Simulation summary

With DFT (r2SCAN), we obtain for orthorhombic copper(III) oxide (Cu2O3) in Fdd2, No. 43 a bulk modulus of 118 GPa.
Calculations on free carriers (electrons) in monoclinic yttrium calcium oxyborate (Ca4YO(BO3)3) in Cm, No. 8 with r²SCAN + SOC yield a thermopower S with 1e+18 carriers/cm³ at 900 K of -621 μV K⁻¹, a thermopower S with 1e+19 carriers/cm³ at 900 K of -424 μV K⁻¹, a thermopower S with 1e+20 carriers/cm³ at 900 K of -235 μV K⁻¹ and a thermopower S with 1e+21 carriers/cm³ at 900 K of -79 μV K⁻¹.
With DFT (r2SCAN), we obtain for orthorhombic Au6AgPd5 in Cmmm, No. 65 an elastic constant C44 of 66.2 GPa, an elastic constant C55 of 63.5 GPa and an elastic constant C66 of 45.3 GPa.
With DFT (r2SCAN), we obtain for aramayoite (BiAg3Sb2S6) a hole effective mass along a direction 14° from [101] of 0.46 m_e, an effective mass of holes at 21° to the b-axis of 0.68 m_e and a hole effective mass along a direction 15° from [1−1−1] of 1.2 m_e.
With DFT (r2SCAN), we obtain for monoclinic PtV2S4Se2 in C2/m, No. 12 a mean density of states in a window of roughly ±0.2 eV centred on E_F of 0.341 states/eV per atom, a spin polarization ratio near the Fermi energy of 54.20 % and a highest spin magnetic moment among all atomic sites of 1.218 μ_B.
Calculations on rhombohedral PuTlLi2O6 in R3, No. 146 with DFT (r2SCAN) yield a hole effective mass in the ab plane of 2.7 m_e and a hole mass parallel to the c-axis of 1.8 m_e.
Calculations on Ga2BN3 in Imm2 (at 5 GPa) with DFT-PBEsol yield a harmonic average of the effective mass of holes over crystal directions of 0.501 m_e.
With Boltzmann equation in PET-MAD, on a structure that the potential relaxed and DFT didn't, we obtain for trigonal NbAuCuAgTe4 in P3m1, No. 156 (temperature: 300) an off-diagonal share of the lattice thermal conductivity at 300 K in an MLIP-based BTE calculation of 4.27 %, a MLIP-BTE ratio of four-phonon to total scattering for heat-conducting modes at T = 300 K of 16.0 %, a MFP below which phonons contribute 50% of κ_lat at 300 K (ML potential, BTE) of 128.0 nm, a MLIP lattice thermal conductivity in the a direction at 300 K from the phonon BTE of 1.63 W/mK, a lattice thermal conductivity along the b axis at 300 K from the Boltzmann transport equation with a machine-learning potential of 1.63 W/mK and a κ_L along c at 300 K (MLIP-BTE) of 1.57 W/mK.
With DFT (r2SCAN), we obtain for tetragonal SnFe4Nb2Ti in P4/mmm, No. 123 an enthalpy of formation of -0.03 eV/atom.
Calculations on Ti2IrNi3 in R-3m with DFT-PBEsol yield a calculated energy band gap of 0.00 eV.
With DFT (r2SCAN), we obtain for cubic InRu4Sb12 in Im-3, No. 204 a ħω_p of 2.01 eV, a square root of the mean-square Fermi velocity of 1.96 ×10⁵ m/s and a ρλ of 27.4 ×10⁻¹⁶ Ω m².
With HSE06 + SOC, we obtain for free carriers (electrons) in orthorhombic AuLaBaSe2S in Cmcm, No. 63 a thermopower S with 1e+18 carriers/cm³ at 300 K of -461 μV K⁻¹, a thermopower S with 1e+19 carriers/cm³ at 300 K of -267 μV K⁻¹, a thermopower S with 1e+20 carriers/cm³ at 300 K of -108 μV K⁻¹ and a thermopower S with 1e+21 carriers/cm³ at 300 K of -29 μV K⁻¹.